Computed values

MnRuF5 (space group P-1) | r²SCAN+U | magnetic moment: 0.00 μB per formula unit
SrH (space group No. 164) | r2SCAN | total magnetic moment: 0.00 μB/formula unit